Calculated properties

## RbTlSe (space group P21/m, monoclinic)
DD-r²SCANH with spin-orbit coupling results
offset of the lowest direct gap above the band gap computed with DD-r²SCANH: 0.31 eV

## Ag2Te3 (space group C2, monoclinic)
DD-r²SCANH with spin-orbit coupling results
offset of the lowest direct gap above the band gap computed with DD-r²SCANH: 0.23 eV

## Cs2CaHfTe4 (space group I-42m)
DD-r²SCANH with spin-orbit coupling results
offset of the lowest direct gap above the band gap computed with DD-r²SCANH: 0.00 eV

## Tl3Cu3Nb2S8 (space group C2, monoclinic)
DD-r²SCANH with spin-orbit coupling results
offset of the lowest direct gap above the band gap computed with DD-r²SCANH: 0.35 eV

## TlLaCd3Se5 (space group R3m, rhombohedral)
DD-r²SCANH with spin-orbit coupling results
offset of the lowest direct gap above the band gap computed with DD-r²SCANH: 0.06 eV

## beta-Mg3As2
DD-r²SCANH with spin-orbit coupling results
offset of the lowest direct gap above the band gap computed with DD-r²SCANH: 0.25 eV

## Sr2CdP2 (space group Pmmn)
DD-r²SCANH with spin-orbit coupling results
offset of the lowest direct gap above the band gap computed with DD-r²SCANH: 0.00 eV

## Ca2AsCl (space group R-3m, rhombohedral)
DD-r²SCANH with spin-orbit coupling results
offset of the lowest direct gap above the band gap computed with DD-r²SCANH: 0.13 eV